| Crystal | Symmetry | Theory | Result |
|---|---|---|---|
| Tl4AgAlH8 | Cmmm | PBE | volume of the unit cell 515.4 Å³; number of atoms in the cell 28 |
| RbBiCl6 | R-3m | BEEF-vdW | volume of the unit cell (hexagonal axes) 871.5 Å³; number of atoms in the cell 24 |
| Ba3La2Sb4 | Pnma | r²SCAN | conventional cell volume 1368 Å³; number of formula units Z 4 |
| Ru3WO8 | Immm | SevenNet-l3i5 (machine-learned potential) | volume of the unit cell (24 atoms) 268.8 Å³; volume per atom 11.20 Å³ |
| PtPdCuSn | I-4m2 | r²SCAN+SOC | conventional cell volume (8 atoms) 123.1 Å³ |
| La2ScInO6 | P21/c | MACE-MPA-0 (machine-learned potential) | volume of the conventional unit cell (20 atoms) 279.2 Å³ |
| hermannroseite (CaCu(PO4)(OH)) | - | r²SCAN | volume of the conventional unit cell (36 atoms) 373.0 Å³ |
| Cs3CuRhO5 | C2/m | PBEsol | unit cell volume (Z = 4) 952.4 Å³; volume per atom 23.81 Å³ |
| RaThF6 | R-3 | r²SCAN+rVV10 | cell volume V (hexagonal axes, Z = 3) 376.8 Å³ |
| LiCoVF6 | P42nm | r²SCAN+U | cell volume (Z = 2) 199.3 Å³ |
| MnCo5Tl6 | Cmmm | PBEsol | unit cell volume 389.0 Å³; number of atoms in the cell 24 |
| La2InGa3 | Fmmm | r²SCAN | unit cell volume 1220 Å³; number of formula units Z 8 |
| Cd2SnSiAs4 | I-4 | LDA | cell volume (16 atoms) 402.9 Å³; volume per atom 25.18 Å³ |
| Ba2ScCrN4 | C2/m | r²SCAN | unit cell volume 567.7 Å³; number of atoms in the cell 32; volume per atom 17.74 Å³ |
| Ba2CuAgO8 | P1 | r²SCAN | unit-cell volume (Z = 1) 181.1 Å³; volume per atom 15.09 Å³ |
| KLi2AuO2 | Pnnm | r²SCAN | unit cell volume 167.4 Å³; number of atoms in the cell 12; volume per atom 13.95 Å³ |
| Hg2Zn3S2Te3 | R3m | PBEsol | conventional cell volume (hexagonal axes) 802.5 Å³; number of formula units Z 3; volume per atom 26.75 Å³ |
| Ga8P4As3Sb | P3m1 | LDA | unit cell volume 345.4 Å³; number of atoms in the cell 16 |
| Mg4SnS5 | Immm | r²SCAN | unit cell volume (Z = 2) 384.1 Å³; volume per atom 19.20 Å³ |
| Ca3In10Sb2Te | P4/mmm | r²SCAN | unit cell volume 452.6 Å³; number of atoms in the cell 16 |
| FeVF6 | R-3 | r²SCAN+U | conventional cell volume (hexagonal axes) 300.2 Å³; number of atoms in the cell 24; volume per atom 12.51 Å³ |
| La2Y2Ge2O | I4/mmm | r²SCAN | volume of the unit cell (14 atoms) 341.5 Å³ |
| Pb2SSe | Pmn21 | rVV10 | conventional cell volume (8 atoms) 231.5 Å³; volume per atom 28.94 Å³ |
| Nb2SeI5 | Cc | r²SCAN+rVV10 | conventional cell volume (32 atoms) 1064 Å³ |